Calculated properties

| Compound | Symmetry | Theory | Result |
|---|---|---|---|
| AlSb2S4Br | C2/m | r²SCAN+rVV10 | Bader volume averaged over Al sites 4.8 Å³; Bader volume averaged over Sb sites 20.8 Å³; Bader volume averaged over S sites 26.3 Å³; Bader volume averaged over Br sites 32.6 Å³ |
| C12H15FN2O4 | C2 | r²SCAN+rVV10 | Bader volume averaged over C sites 7.9 Å³; Bader volume averaged over H sites 5.1 Å³; Bader volume averaged over O sites 16.4 Å³; Bader volume averaged over N sites 12.6 Å³; Bader volume averaged over F sites 15.1 Å³ |
| La2MgNi2 | Immm | r²SCAN | Bader volume averaged over La sites 25.1 Å³; Bader volume averaged over Mg sites 11.0 Å³; Bader volume averaged over Ni sites 25.3 Å³ |
| C5H10Cl4N3O2P3 | P-1 | r²SCAN+rVV10 | Bader volume averaged over C sites 8.1 Å³; Bader volume averaged over H sites 6.9 Å³; Bader volume averaged over P sites 4.2 Å³; Bader volume averaged over O sites 14.3 Å³; Bader volume averaged over N sites 19.6 Å³; Bader volume averaged over Cl sites 31.5 Å³ |
| Ru4InSn6 | I-42m | r²SCAN | Bader volume averaged over Ru sites 19.5 Å³; Bader volume averaged over In sites 22.5 Å³; Bader volume averaged over Sn sites 21.5 Å³ |
| Ca4Au2N | I4/mmm | r²SCAN | Bader volume averaged over Ca sites 14.6 Å³; Bader volume averaged over Au sites 45.9 Å³; Bader volume averaged over N sites 18.6 Å³ |
| TaNi6Zn | P-6m2 | r²SCAN | Bader volume averaged over Ta sites 12.6 Å³; Bader volume averaged over Ni sites 11.5 Å³; Bader volume averaged over Zn sites 10.5 Å³ |
| Ca6Ag5Sn | Immm | r²SCAN | Bader volume averaged over Ca sites 15.1 Å³; Bader volume averaged over Ag sites 34.7 Å³; Bader volume averaged over Sn sites 42.4 Å³ |
| C24H30CdN4O10S2 | C2 | r²SCAN+rVV10 | Bader volume averaged over N sites 15.6 Å³; Bader volume averaged over H sites 5.7 Å³; Bader volume averaged over Cd sites 14.8 Å³; Bader volume averaged over C sites 9.1 Å³; Bader volume averaged over O sites 16.7 Å³; Bader volume averaged over S sites 5.7 Å³ |
| Mg2Ir2Ge | Immm | r²SCAN | Bader volume averaged over Mg sites 5.9 Å³; Bader volume averaged over Ir sites 28.4 Å³; Bader volume averaged over Ge sites 16.6 Å³ |
| Y3NiRh | P2_1/m | r²SCAN | Bader volume averaged over Y sites 18.3 Å³; Bader volume averaged over Ni sites 23.1 Å³; Bader volume averaged over Rh sites 37.1 Å³ |
| ZrSnSe2 | R-3m | r²SCAN+rVV10 | Bader volume averaged over Zr sites 13.5 Å³; Bader volume averaged over Sn sites 33.7 Å³; Bader volume averaged over Se sites 29.3 Å³ |
| Sc6AsP2Te3 | C2/m | r²SCAN | Bader volume averaged over Sc sites 11.5 Å³; Bader volume averaged over As sites 30.7 Å³; Bader volume averaged over P sites 29.1 Å³; Bader volume averaged over Te sites 36.3 Å³ |
| Co2MnGa | P4/mmm | r²SCAN | Bader volume averaged over Co sites 12.1 Å³; Bader volume averaged over Mn sites 10.4 Å³; Bader volume averaged over Ga sites 11.5 Å³ |
| Sr3CoPtO6 | C2/c | r²SCAN+U | Bader volume averaged over Sr sites 15.9 Å³; Bader volume averaged over Co sites 11.1 Å³; Bader volume averaged over Pt sites 11.8 Å³; Bader volume averaged over O sites 13.1 Å³ |
| Sr6N2Te3 | R-3c | r²SCAN+rVV10 | Bader volume averaged over Sr sites 20.0 Å³; Bader volume averaged over N sites 21.7 Å³; Bader volume averaged over Te sites 51.9 Å³ |